Computed values

[r²SCAN+D3(BJ)] monoclinic Mo2Se3Te (P2/m), freestanding sheet, 3 ML (remark: doubtful): surface ionization energy = 5.23 eV
[HSE06 + SOC] cubic YRh3C (Pm-3m): undoped electrical conductivity over relaxation time at 300 K = 75 ×10¹⁸ per Ω m s, undoped electrical conductivity over relaxation time at 600 K = 76 ×10¹⁸ per Ω m s, undoped electrical conductivity over relaxation time at 900 K = 80 ×10¹⁸ per Ω m s